DFT results

With rMS-RPBEl, we obtain for the molybdenum tin germanide Mo$_{6}$SnGe in Pm$\bar{3}$ a conventional cell volume of 126.1 Å³ and a number of formula units Z of 1.

Calculations on Pb2CdSeTe2 in Imm2 with r²SCAN yield a cell volume V of 369.1 Å³ and a number of atoms in the cell of 12.